Simulation summary

When tetragonal SrAuAl2Ge [I4mm] is calculated with DFT-r2SCAN, the calculated density is 6.544 g/cm³, the mean distance to the closest neighbouring atom is 2.708 angstrom, the a-axis lattice constant is 4.299 angstrom, the c-axis lattice parameter is 11.29 angstrom and the Al-site bond length averaged over the 8 nearest neighbours is 2.830 angstrom.